First-principles data

1. Zr2IrCu (Pmc21): DFT-r2SCAN plasma frequency 2.89 eV, √⟨v_F²⟩ 2.94 ×10⁵ m/s, product of electrical resistivity ρ and carrier mean free path λ 18.7 ×10⁻¹⁶ Ω m², smallest principal plasma frequency 2.18 eV, max. plasma freq. 3.46 eV, product of resistivity and electron mean free path along the most favourable axis 13.8 ×10⁻¹⁶ Ω m²
2. Y2NiRh2 (Immm): DFT-r2SCAN absorptive part of the interband relative permittivity at 3 eV 14, absorptive part of the interband relative permittivity at 5 eV 6.9
3. CuAl3As2Se2 (P-4m2): r²SCAN+D3(BJ)-ATM theoretical lowest direct band-gap energy E_dir 1.389 eV
4. TlCu3In7Te12I (R3), (01-12) surface: r²SCAN+rVV10 (remark: may be polar) surface energy σ 0.4 J m⁻²